Q: What does PET-OMat-S (machine-learned potential) give for RuSi2Zr2 (space group No. 71)?
A: The unit cell volume (10 atoms) is 168.5 Å³.

Q: What does r2SCAN give for Eu2H3Cl (space group P-3m1)?
A: The cell volume V (6 atoms) is 94.50 Å³ and the volume per atom is 15.75 Å³.